DFT results

r²SCAN predicts that CdClF (P4/nmm) has an electronic contribution to the dielectric constant of 3.57, a wavenumber of the lowest optical phonon at the Γ point of 68 cm^-1, a highest zone-centre vibrational frequency including the LO shift of 421 cm^-1 and an average frequency ω_avg of the polar lattice vibrations of 74 cm^-1. r²SCAN gives Cs2KSc3Hf2S10 (Cm) an electronic contribution to the dielectric constant of 5.10. r²SCAN predicts that Sc2(CN2)3 (R-3c) has an electronic contribution to the dielectric constant of 4.32, a wavenumber of the lowest optical phonon at the Γ point of 74 cm^-1, a highest zone-centre vibrational frequency including the LO shift of 2279 cm^-1, an ω_min of the polar optical modes of 209 cm^-1 and a birefringence in the static limit of 1.52. r²SCAN predicts that Cs3LiAg2Te3 (Pmmn) has an electronic contribution to the dielectric constant of 5.42. r²SCAN gives LiSrP (P-6m2) an electronic contribution to the dielectric constant of 7.07. r²SCAN gives ZnV2MoO9 (P4/n) an electronic contribution to the dielectric constant of 4.52, a lowest optical phonon frequency of 48 cm^-1, a highest zone-centre vibrational frequency including the LO shift of 1054 cm^-1, a maximum principal refractive index n_max of 2.24 and a largest principal value of Z*(V) of 8.25 e. r²SCAN predicts that rhombohedral CaUO4 has an electronic contribution to the dielectric constant of 5.63, a wavenumber of the lowest optical phonon at the Γ point of 161 cm^-1, a highest zone-centre vibrational frequency including the LO shift of 757 cm^-1 and an average frequency ω_avg of the polar lattice vibrations of 301 cm^-1. r²SCAN gives Lu3Ge2F17 (P-1) an electronic contribution to the dielectric constant of 2.18, a wavenumber of the lowest optical phonon at the Γ point of 43 cm^-1 and a highest zone-centre vibrational frequency including the LO shift of 697 cm^-1. r²SCAN gives RhSbAs (P21/c) an electronic contribution to the dielectric constant of 25.94, a wavenumber of the lowest optical phonon at the Γ point of 86 cm^-1 and a highest zone-centre vibrational frequency including the LO shift of 282 cm^-1. r²SCAN gives AlTaO4 (P2/c) an electronic contribution to the dielectric constant of 4.25, a wavenumber of the lowest optical phonon at the Γ point of 122 cm^-1 and a highest zone-centre vibrational frequency including the LO shift of 867 cm^-1. r²SCAN gives CsNa2LuF6 (P21) an electronic contribution to the dielectric constant of 2.03, a wavenumber of the lowest optical phonon at the Γ point of 42 cm^-1 and a highest zone-centre vibrational frequency including the LO shift of 489 cm^-1. HSE predicts that Na2TiO3 (C2/c) has an electronic contribution to the dielectric constant of 3.66, a wavenumber of the lowest optical phonon at the Γ point of -51 cm^-1 and a highest zone-centre vibrational frequency including the LO shift of 702 cm^-1. r²SCAN gives CdReCO6 (P-1) an electronic contribution to the dielectric constant of 2.88, a wavenumber of the lowest optical phonon at the Γ point of 53 cm^-1 and a highest zone-centre vibrational frequency including the LO shift of 1678 cm^-1. r²SCAN gives stillwellite-type PbBPO5 an electronic contribution to the dielectric constant of 3.44, a wavenumber of the lowest optical phonon at the Γ point of -33 cm^-1 and a highest zone-centre vibrational frequency including the LO shift of 1225 cm^-1. r²SCAN gives BiInTe3 (R3m) an electronic contribution to the dielectric constant of 19.40. r²SCAN predicts that PbO (P4/nmm) has an electronic contribution to the dielectric constant of 6.03.